Within r2SCAN shifted to the HSE06 gap, Sr5Ta4O15 (P-3c1) is found to have a refractive index at 589 nm (across c) of 2.09 and a refractive index at 589 nm (along c) of 1.99.
Within DFT (r2SCAN), hexagonal close-packed lithium is found to have an absorption of a small sphere in water (400 to 700 nm) of 70 μm²/μm³ and an absorption of a small sphere in water (700 to 1350 nm) of 2.0 μm²/μm³.
Within DFT (r2SCAN), ScV3O9 (C2/c, no. 15) is found to have a bulk modulus of 34 GPa.
Within r2SCAN+rVV10, the cubic Cu(111)/orthorhombic Ca2SiO4(100) interface, lattice match 2 (remark: this method failed a lab check: work of separation) is found to have a work of separation of 0.750 J/m².
Within SevenNet-l3i5+D3(BJ) (machine-learned potential), Cd4OSe2S (Pc) is found to have an energy of formation of -0.69 eV/atom.
Rb2CeCu3F12 (Cm, no. 8) was studied in DFT (r2SCAN), where its electron density of states mass equals 35 m_e, its effective density of conduction states at 300 K equals 5.3e+21 per cm³, its distance to the next conduction band of its spin equals 0.12 eV, its distance to the conduction bottom of the other spin equals 0.01 eV, its hole density of states mass equals 19 m_e and its effective density of valence states at 300 K equals 2.1e+21 per cm³.
Gd3AsS2 (P-3m1) was studied in r2SCAN+rVV10, where its net moment equals 0.00 μB/atom.
In6AlSb7 (R3m) (+0.75% uniaxial strain along [1-100]) was studied in SevenNet-0 (machine-learned potential), where its volume equals 35.6 Å³/atom.
Within DFT (r2SCAN), Ca6Ga2N (Fm-3m, no. 225) is found to have a lowest plasmon of 1.09 eV, a width of clear window above plasmon of 0.00 eV, a sunlight absorbed by an opaque piece of 56 %, a daylight through a 10 nm film of 36 % and a mean interband ε2 from 800 to 2500 nm of 4.2.
SnHF3 (P21/c, no. 14) was studied in r2SCAN+rVV10, where its field gradient Vzz (Sn) equals -23.0 ×10²¹ V/m², its field gradient's asymmetry (Sn) equals 0.02, its field gradient Vzz (H) equals 2.60 ×10²¹ V/m², its field gradient's asymmetry (H) equals 0.02, its quadrupole coupling size (H) equals 0.180 MHz and its highest NQR line (H) equals 0.136 MHz.
MgIn9 (P2/m, no. 10) was studied in r2SCAN+rVV10, where its energy above competing phases equals -1 meV/atom and its states at Fermi level equals 0.41 per eV per atom.
Y2CoP (Amm2) was studied in DFT (r2SCAN), where its energy of formation equals -0.92 eV/atom.